Computed values

| compound | symmetry | method | result |
|---|---|---|---|
| PdSn2 | Pnnm | optB88-vdW | conventional cell volume 139.9 Å³; number of formula units Z 2 |
| B2 CaCd | - | r²SCAN+rVV10 | conventional cell volume (Z = 1) 54.52 Å³; volume per atom 27.26 Å³ |